Formula & Space group & Theory & Result \\
\hline
NH4MnAs3S6 & R3 & r²SCAN & distance to the next valence band of its spin 0.02 eV \\
Ag2CuZnF6 & P21/c & r²SCAN & distance to the next valence band of its spin 0.01 eV \\
monoclinic EuSbF$_8$ & P2$_1$/m, no. 11 & r²SCAN & distance to the next valence band of its spin 0.00 eV; distance to the valence top of the other spin 0.98 eV \\
orthorhombic Cm$_2$WN$_4$ & Fddd, no. 70 & r²SCAN & distance to the next valence band of its spin 0.00 eV \\